Computed values

Calculations on a vacant nitrogen site (Va_N) in SrMoN3 (No. 1) (1a site at x = 0.65, y = 0.38, z = 0.68, in equilibrium with the competing phases the host would decompose into) with r²SCAN with HSE06 band edges (remark: further charges may be stable) yield a formation energy in the +1 charge state with the Fermi level at the valence band maximum of -1.37 eV. Calculations on substitutional chlorine on the oxygen site (Cl_O) in CdSO4·H2O (No. 14) (crystallographic site 4e at (0.28, 0.1, 0.23), synthesis conditions most favoring the defect) with r²SCAN with HSE06 band edges yield a formation energy in the +1 charge state with the Fermi level at the valence band maximum of -1.31 eV and a formation energy in the -1 charge state with the Fermi level at the valence band maximum of 6.22 eV. With r²SCAN with HSE06 band edges, we obtain for an interstitial hydrogen atom (H_i) in Ag2SnGeS4 (No. 31) (at the allowed chemical potentials that minimize its formation energy) (remark: further charges may be stable) a formation energy in the +1 charge state with the Fermi level at the valence band maximum of 0.40 eV and a formation energy in the -1 charge state with the Fermi level at the valence band maximum of 2.94 eV. Calculations on P on As's site in RbGe3As3 (Pnma) (site 4c at 0.12 0.25 0.42, in the growth that favours it most) with r²SCAN+rVV10 with HSE06 band edges yield a formation energy in the 0 charge state with the Fermi level at the valence band maximum of 0.04 eV. With r²SCAN with HSE06 band edges, we obtain for nitrogen on the gallium site (N_Ga) in Ga3AlN4 (No. 215) (at the allowed chemical potentials that minimize its formation energy) a formation energy in the +2 charge state with the Fermi level at the valence band maximum of 6.28 eV, a formation energy in the +1 charge state with the Fermi level at the valence band maximum of 7.16 eV, a formation energy in the 0 charge state with the Fermi level at the valence band maximum of 9.32 eV, a formation energy in the -1 charge state with the Fermi level at the valence band maximum of 11.60 eV and a formation energy in the -2 charge state with the Fermi level at the valence band maximum of 15.52 eV. With r²SCAN with HSE06 band edges, we obtain for substitutional barium on the rubidium site (Ba_Rb) in RbGaCr2O8 (No. 12) (Δμ from equilibrium with the host's decomposition products) (remark: further charges may be stable) a formation energy in the +1 charge state with the Fermi level at the valence band maximum of -1.61 eV and a formation energy in the 0 charge state with the Fermi level at the valence band maximum of 0.96 eV. With r²SCAN with HSE06 band edges, we obtain for phosphorus on the arsenic site (P_As) in CdSiAsP (No. 24) (at the allowed chemical potentials that minimize its formation energy) a formation energy in the +2 charge state with the Fermi level at the valence band maximum of 0.61 eV and a formation energy in the 0 charge state with the Fermi level at the valence band maximum of -0.04 eV. Calculations on an interstitial hydrogen atom (H_i) in ReI3 (No. 11) (at the allowed chemical potentials that minimize its formation energy) with r²SCAN+rVV10 with HSE06 band edges yield a formation energy in the 0 charge state with the Fermi level at the valence band maximum of 1.60 eV and a formation energy in the -1 charge state with the Fermi level at the valence band maximum of 2.54 eV. With r²SCAN+rVV10 with HSE06 band edges, we obtain for substitutional zirconium on the scandium site (Zr_Sc) in ScAsS3 (No. 62) (at the allowed chemical potentials that minimize its formation energy) (remark: further charges may be stable) a formation energy in the +1 charge state with the Fermi level at the valence band maximum of -0.87 eV. With r²SCAN with HSE06 band edges, we obtain for Sb on Te's site in Ba3Te2O9 (P63/mmc) (in the growth that favours it most) a formation energy in the +1 charge state with the Fermi level at the valence band maximum of 1.90 eV, a formation energy in the 0 charge state with the Fermi level at the valence band maximum of 1.81 eV and a formation energy in the -1 charge state with the Fermi level at the valence band maximum of 3.13 eV. Calculations on a vacant sulfur site (Va_S) in La2Cu2O2TeS (No. 99) (at the allowed chemical potentials that minimize its formation energy) with r²SCAN with HSE06 band edges (remark: further charges may be stable) yield a formation energy in the 0 charge state with the Fermi level at the valence band maximum of 1.81 eV, a formation energy in the -1 charge state with the Fermi level at the valence band maximum of 3.53 eV, a formation energy in the -2 charge state with the Fermi level at the valence band maximum of 5.21 eV, a formation energy in the -3 charge state with the Fermi level at the valence band maximum of 7.55 eV and a formation energy in the -4 charge state with the Fermi level at the valence band maximum of 10.03 eV. With r²SCAN with HSE06 band edges, we obtain for interstitial strontium (Sr_i) in Sr5Ge2N6 (No. 15) (Δμ from equilibrium with the host's decomposition products) (remark: further charges may be stable) a formation energy in the +2 charge state with the Fermi level at the valence band maximum of -0.87 eV, a formation energy in the +1 charge state with the Fermi level at the valence band maximum of 1.60 eV and a formation energy in the 0 charge state with the Fermi level at the valence band maximum of 4.10 eV. With r²SCAN with HSE06 band edges, we obtain for a vacant oxygen site (Va_O) in high-temperature monoclinic BiPO4 (4f position, fractional coordinates 0.17, 0.58, 0.21, optimal growth conditions for forming this defect) (remark: further charges may be stable) a formation energy in the +2 charge state with the Fermi level at the valence band maximum of -3.82 eV, a formation energy in the +1 charge state with the Fermi level at the valence band maximum of -0.67 eV and a formation energy in the 0 charge state with the Fermi level at the valence band maximum of 1.60 eV. With r²SCAN with HSE06 band edges, we obtain for Al on Mg's site in Mg2Mo3O8 (P63mc) (site 2b at 1/3 2/3 0, in the growth that favours it most) (remark: further charges may be stable) a formation energy in the +1 charge state with the Fermi level at the valence band maximum of -1.08 eV. Calculations on substitutional magnesium on the aluminum site (Mg_Al) in BeAl2SiN4 (No. 121) (at the allowed chemical potentials that minimize its formation energy) with r²SCAN with HSE06 band edges (remark: further charges may be stable) yield a formation energy in the 0 charge state with the Fermi level at the valence band maximum of 2.76 eV and a formation energy in the -1 charge state with the Fermi level at the valence band maximum of 4.10 eV. Calculations on Ag vacancy in Ag2MgSnS4 (P-42m) (in the growth that favours it most) with r²SCAN with HSE06 band edges (remark: further charges may be stable) yield a formation energy in the +1 charge state with the Fermi level at the valence band maximum of 1.37 eV and a formation energy in the -1 charge state with the Fermi level at the valence band maximum of 1.49 eV.